Calculated properties

formula  space group  case  functional  result
tetragonal Rb$_{2}$AgZrOF$_{5}$  I4mm, No. 107  using the Rb$_{2}$NaZrOF$_{5}$ cell parameters  r²SCAN+D3(BJ)-ATM  lowest optical phonon at the zone centre (negative if imaginary) -93.38 cm⁻¹; mean electronic relative permittivity 2.615; long-wavelength refractive index (mean over directions) 1.617; birefringence (extraordinary less ordinary index) 0.083
rhombohedral GeSb$_{2}$Te$_{4}$ (GST-124)  R3m, No. 160  under biaxial strain of -1% in the (0001) plane  r²SCAN+rVV10  lowest optical phonon at the zone centre (negative if imaginary) 35.81 cm⁻¹